r²SCAN+rVV10 gives a-SiC14.5N1.167 (density 2.672 g/cm³) (remark: a learned potential made the glass) an E-modulus of 374.642 GPa, a mean number of nearest neighbours of 3.317, a mean bond length of 1.516 Å, a formation energy of 0.483 eV per atom and a P of 3.603 GPa.
r2SCAN gives InAu3Sr2Ge4 (P-4m2) an E-modulus of 63.5 GPa, a Poisson's ratio (μ) of 0.36, a ρ_calc of 8.79 g/cc, a bulk modulus of 74.1 GPa and a B/G ratio of 3.19.
r²SCAN+rVV10 predicts that a-SiCN:H (21 at.% Si, 48 at.% C, 23 at.% N and 8 at.% H, density 2.796 g/cm³) (remark: a learned potential made the glass) has an E-modulus of 275.789 GPa, a mean number of nearest neighbours of 3.324, a mean bond length of 1.617 Å, a formation energy of -0.156 eV per atom and a P of 7.350 GPa.
r²SCAN+rVV10 predicts that a-SiC8.5N0.5 (density 3.136 g/cm³) (remark: a learned potential made the glass) has an E-modulus of 560 GPa, a mean number of nearest neighbours of 3.74, a mean bond length of 1.595 Å, a formation energy of 0.505 eV per atom and a P of 9.7 GPa.